Simulation summary

| formula | symmetry | theory | energy of formation [eV per atom] |
|---|---|---|---|
| Al3Sc4N7 | R3m, no. 160 | PET-OMAD-S (machine-learned potential) | -1.73 |